DFT results

DFT (r2SCAN) run on TiNb3N4 [Pm-3m] finished: mean Bader basin volume (Ti) = 8.3 Å³, mean Bader basin volume (Nb) = 10.8 Å³, mean Bader basin volume (N) = 10.8 Å³
DFT (r2SCAN) run on Y3Pt4Si2 [C2/m] finished: mean Bader basin volume (Y) = 14.4 Å³, mean Bader basin volume (Pt) = 25.8 Å³, mean Bader basin volume (Si) = 13.8 Å³
DFT (r2SCAN) run on FeRh4Sc3 [P4/mmm, tetragonal] finished: mean Bader basin volume (Sc) = 9.9 Å³, mean Bader basin volume (Fe) = 11.3 Å³, mean Bader basin volume (Rh) = 21.2 Å³
DFT (r2SCAN) run on IrLaPSi [P4/nmm, tetragonal] finished: mean Bader basin volume (La) = 20.7 Å³, mean Bader basin volume (Ir) = 22.7 Å³, mean Bader basin volume (Si) = 9.0 Å³, mean Bader basin volume (P) = 27.7 Å³